compound	symmetry	functional	result
GaAgZr2	P4/mmm, no. 123	OFR2	cell volume 74.74 Å³; number of atoms in the cell 4
Ce3PbCs3Te8	R-3m, no. 166	r2SCAN+rVV10	cell volume (hexagonal axes, Z = 3) 1933 Å³
NiLa	Cmcm, no. 63	optB86b-vdW	cell volume (Z = 4) 177.6 Å³; volume per atom 22.20 Å³
NiIrSi	P4/nmm, no. 129	DFT-PBEsol	cell volume 73.32 Å³; number of formula units Z 2; volume per atom 12.22 Å³